compound & space group & theory & cell volume per atom [Å³ per atom] \\
\hline
TaW$_{7}$ & P4/mmm, no. 123 & r2SCAN & 16.1 \\